Computed values

With r2SCAN, we obtain for BaP2O6 (space group I-42d) a unit cell volume (Z = 4) of 520.6 Å³. With r2SCAN, we obtain for HgMgTe2 (space group #160) a unit cell volume (hexagonal axes) of 415.4 Å³ and a number of formula units Z of 3. Calculations on Y3LuNi4Sb4 (space group #215) with PET-OMat-S (machine-learned potential) yield a unit cell volume (Z = 1) of 253.8 Å³. With SevenNet-l3i5 (machine-learned potential), we obtain for Mg2LaPt2 (space group #139) a unit cell volume of 211.1 Å³ and a number of formula units Z of 2. With r2SCAN, we obtain for cinnabar-type HgTe a unit cell volume of 196.4 Å³, a number of formula units Z of 3 and a volume per atom of 32.74 Å³. With r2SCAN, we obtain for Ca8Pt2Ge (space group #8) a unit cell volume of 662.4 Å³, a number of atoms in the cell of 22 and a volume per atom of 30.11 Å³. Calculations on NaSbP2S6 (space group P21/c) with r2SCAN yield a unit cell volume of 927.2 Å³ and a number of atoms in the cell of 40. With MACE-MPA-0 (machine-learned potential), we obtain for D022 NbPd3 (space group I4/mmm) a unit cell volume of 125.6 Å³ and a number of atoms in the cell of 8.